Q: What does PBEsol give for InAl2SbAs2 [Immm]?
A: The frequency of the lowest Γ-point optical mode (negative values denote imaginary frequencies) is -99.47 1/cm.

Q: What does rVV10 give for orthorhombic CN<sub>6</sub>O [Pnma] (under 2 GPa)?
A: The frequency of the lowest Γ-point optical mode (negative values denote imaginary frequencies) is 36.37 1/cm.

Q: What does rVV10 give for trigonal HfSe<sub>3</sub>Te<sub>3</sub>Zr<sub>2</sub> [P3m1] (under 3 GPa)?
A: The frequency of the lowest Γ-point optical mode (negative values denote imaginary frequencies) is 26.92 1/cm.

Task: estimate the PBEsol result for MnAuCoGe [F-43m].
Answer: frequency of the lowest Γ-point optical mode (negative values denote imaginary frequencies) 77.57 1/cm